First-principles data

GaBiSe$_4$ (Cmmm, #65) / SCAN+rVV10 (remark: doubtful: it relaxed to a cell whose proportions differ from the given one's by over 8%) / unit cell volume 320.9 Å³ / number of formula units Z 2
orthorhombic nickel monosilicide (Pnma, #62) / PET-OMAD-S (machine-learned potential) / unit cell volume 94.63 Å³ / number of formula units Z 4
Sr$_2$ScNbO$_6$ (P4/mmm, #123) / MACE-MPA-0 (machine-learned potential) / unit cell volume (Z = 1) 138.2 Å³
monoclinic TaNi$_3$ / BEEF-vdW / cell volume V (Z = 4) 200.3 Å³
TaO2H (R3m) / rVV10 / cell volume V (hexagonal axes, Z = 3) 120.1 Å³ / volume per atom 10.01 Å³
Zr$_4$ZnIn (C2/m, #12) / DFT-r2SCAN / volume of the conventional unit cell (Z = 2) 256.9 Å³ / volume per atom 21.41 Å³
CoPd$_3$Ni$_4$ (P4/mmm, #123) / SevenNet-l3i5 (machine-learned potential) / unit cell volume 101.4 Å³ / number of atoms in the cell 8
Pt$_5$Ni$_4$Cu (P4/mmm, #123) / DFT-r2SCAN / conventional cell volume 131.9 Å³ / number of formula units Z 1 / volume per atom 13.19 Å³
AlGaP2 (P-4m2) / DFT-PBE / volume of the unit cell 83.44 Å³ / number of atoms in the cell 4
cubic tantalum carbide / DFT-PBE / unit cell volume 88.72 Å³ / number of atoms in the cell 8
K$_2$SrCd$_2$S$_4$ (C2/m, #12) / MACE-MPA-0 (machine-learned potential) / conventional cell volume (Z = 2) 515.5 Å³
Mg$_2$PbO$_4$ (Fd$\bar{3}$m, #227) / DFT-PBEsol / volume of the conventional unit cell (56 atoms) 669.4 Å³ / volume per atom 11.95 Å³
NaBaZnBi (F$\bar{4}$3m, #216) / B3LYP / unit-cell volume 557.0 Å³ / number of formula units Z 4
Li$_2$ZnSiS$_2$Te$_2$ (C2, #5) / B3LYP / unit cell volume (16 atoms) 391.4 Å³
K2Ca(CO3)2 (R-3m) / DFT-HSE06 / unit cell volume (hexagonal axes, 33 atoms) 463.0 Å³
Pb$_2$SiC (Pmm2, #25) / rev-vdW-DF2 / cell volume 93.82 Å³ / number of atoms in the cell 4
In$_2$Ga$_2$S$_5$Se (C2, #5) / SevenNet-l3i5 (machine-learned potential) / unit-cell volume 432.4 Å³ / number of atoms in the cell 20
Hf2Pt2InSb (P-4m2) / DFT-PBEsol / cell volume 125.8 Å³ / number of formula units Z 1
CuBi$_2$S$_4$ (C2/m, #12) / DFT-r2SCAN / unit cell volume (Z = 4) 636.7 Å³
Sn$_2$Si$_3$Ge$_5$ (R3m, #160) / DFT-PBE / cell volume V (hexagonal axes) 749.7 Å³ / number of formula units Z 3
Ba4P2O (Cmce) / r2SCAN+rVV10 / unit cell volume (Z = 4) 878.9 Å³
Ti$_8$N$_5$ (P$\bar{4}$m2, #115) / DFT-r2SCAN / volume of the conventional unit cell (Z = 1) 150.0 Å³
Rb$_3$K$_2$AgBi$_2$ (R$\bar{3}$m, #166) / PET-OMAD-S+D3(BJ) (machine-learned potential) / cell volume V (hexagonal axes) 878.0 Å³ / number of formula units Z 3 / volume per atom 36.58 Å³
LuHfTaN$_4$ (P2$_1$/c, #14) / DFT-r2SCAN / cell volume V (Z = 4) 330.7 Å³
rock-salt magnesium oxide / DFT (LDA) / unit-cell volume 72.09 Å³ / number of formula units Z 4 / volume per atom 9.011 Å³
FePt$_6$Au (I4/mmm, #139) / EAM (force field) / conventional cell volume (Z = 2) 234.9 Å³
Ac2PtSe (R-3m) / r2SCAN+rVV10 / conventional cell volume (hexagonal axes) 377.2 Å³ / number of formula units Z 3 / volume per atom 31.43 Å³
scandium bromide (ScBr$_3$) (P$\bar{3}$1m, #162) / r2SCAN+D4 / unit cell volume 246.2 Å³ / number of atoms in the cell 8
Sr2Pb6La4V5S22 (P-1) / r2SCAN+rVV10 / unit cell volume 887.2 Å³ / number of atoms in the cell 39
MnFe$_5$ (P2/m, #10) / DFT-HSE06 (remark: doubtful) / unit-cell volume (Z = 1) 79.03 Å³
NdRhCl (R$\bar{3}$m, #166) / rev-vdW-DF2 / unit cell volume (hexagonal axes, 18 atoms) 452.5 Å³ / volume per atom 25.14 Å³
Na$_2$MgSe$_2$ (Pbcn, #60) / DFT-r2SCAN / unit cell volume (Z = 4) 517.4 Å³